When GePdS2Te (#12) is calculated with DFT-LDA, the harmonic mean of the directional hole effective masses is 0.710 m0.

When C3Sn2Ti (#186) is calculated with DFT (PBEsol), the harmonic mean of the directional hole effective masses is 0.496 m0, the Hill shear modulus is 67.06 GPa, the isotropic Young's modulus in the Voigt–Reuss–Hill (VRH) scheme is 174.3 GPa, the elastic modulus C11 is 265.4 GPa and the elastic modulus C12 is 108.2 GPa.

When ordered Mg0.5Cd0.25Zn0.25S (#8) is calculated with r2SCAN meta-GGA, the harmonic mean of the directional hole effective masses is 0.758 m0 and the highest Gamma-point phonon wavenumber of the calculated cell is 359.2 cm^-1.

When scheelite-type YVO4 (I41/a) (-4.5% uniaxial strain along [001], other dimensions held) is calculated with TM (remark: doubtful), the harmonic mean of the directional hole effective masses is 2.167 m0.

We ran r2SCAN meta-GGA on ordered K2PtSe0.5S1.5 (#5) (remark: doubtful) and found that its harmonic mean of the directional hole effective masses is 1.582 m0.

When ordered AlP0.2As0.4Sb0.4 (#44) is calculated with r2SCAN meta-GGA, the harmonic mean of the directional hole effective masses is 0.351 m0.

We ran DFT (PBEsol) on Br5ClGeTl2 (#107) (remark: doubtful) and found that its harmonic mean of the directional hole effective masses is 0.977 m0.

When C4H5NO4S (#2) (-1% isotropic strain within the (100) plane) is calculated with rVV10, the harmonic mean of the directional hole effective masses is 4.454 m0, the E_strained − E_unstrained is 0.073 meV/atom and the avg. in-plane stress (+ = tension) is -0.131 GPa.

We ran DFT-LDA on AgKPRb (#11) (remark: doubtful) and found that its harmonic mean of the directional hole effective masses is 1.774 m0.

We ran r2SCAN+rVV10 on Mn2O6TiZn (#146) (remark: doubtful) and found that its harmonic mean of the directional hole effective masses is 2.618 m0.

When Bi2O6TiZn (#146) is calculated with r2SCAN+D3(BJ)-ATM, the harmonic mean of the directional hole effective masses is 1.534 m0.

When ordered Ba0.25Sr0.5Ca0.25O (#123) is calculated with HSE06 hybrid DFT (remark: doubtful: two programs disagree under PBEsol), the harmonic mean of the directional hole effective masses is 0.809 m0 and the mixing enthalpy with respect to Pm-3m Sr3CaO4 and Pm-3m Ba3CaO4 is 32.26 meV/atom.

When ordered Na0.25Li0.75CaTlSn (#215) is calculated with HSE06 hybrid DFT (remark: doubtful: the gap is so narrow that the bands may be inverted), the harmonic mean of the directional hole effective masses is 0.069 m0.

We ran r2SCAN meta-GGA on GaN7Sc6 (#148) and found that its harmonic mean of the directional hole effective masses is 0.404 m0.

When Al6AsP5 (Cm) (+1% uniaxial strain along [001]) is calculated with LAK, the harmonic mean of the directional hole effective masses is 0.383 m0.

We ran DFT (PBEsol) on AlO6Sc2Y (#146) and found that its harmonic mean of the directional hole effective masses is 1.523 m0, its Hill shear modulus is 79.70 GPa, its isotropic Young's modulus in the Voigt–Reuss–Hill (VRH) scheme is 202.5 GPa, its highest Gamma-point phonon wavenumber of the calculated cell is 652.7 cm^-1, its mixing enthalpy with respect to R-3 YSc3O6 and R-3 YAl3O6 is 12.34 meV/atom and its ν (Hill average) is 0.270.

We ran r2SCAN meta-GGA on Sn3PtS7Te (R3m) (+3% uniaxial strain along [0001], other dimensions held) and found that its harmonic mean of the directional hole effective masses is 0.919 m0, its E_strained − E_unstrained is 7.107 meV/atom and its tension-positive uniaxial stress is 3.134 GPa.

When As2Se3 (#12) (under 1.5 GPa) is calculated with MS-B86bl (remark: doubtful), the harmonic mean of the directional hole effective masses is 0.322 m0.

When Al2CdSeTe3 (#1) is calculated with EV93 (remark: doubtful), the harmonic mean of the directional hole effective masses is 0.453 m0.

We ran HSE06+D3(BJ) on ordered InSn0.5Ge0.5Te3 (#157) and found that its harmonic mean of the directional hole effective masses is 0.357 m0, its Hill shear modulus is 17.83 GPa, its isotropic Young's modulus in the Voigt–Reuss–Hill (VRH) scheme is 45.54 GPa, its highest Gamma-point phonon wavenumber of the calculated cell is 265.1 cm^-1, its mixing enthalpy with respect to P-31m InGeTe3 and P-31m InSnTe3 is 2.512 meV/atom and its ν (Hill average) is 0.277.

We ran DFT (PBEsol) on Ba3HfO9Ti2 (#164) (remark: doubtful) and found that its harmonic mean of the directional hole effective masses is 1.185 m0.

We ran r2SCAN meta-GGA on ordered CaS0.8Se0.2 (#12) ([001], [010] shear strain component = +2.25%) and found that its harmonic mean of the directional hole effective masses is 0.553 m0, its E_strained − E_unstrained is 1.802 meV/atom and its τ_shear is 1.080 GPa.

When Mg2AuGaS4 (I-42m) is calculated with DFT (PBEsol), the harmonic mean of the directional hole effective masses is 1.993 m0.

When Hf2Pt2SbTl (#122) is calculated with r2SCAN meta-GGA, the harmonic mean of the directional hole effective masses is 0.349 m0.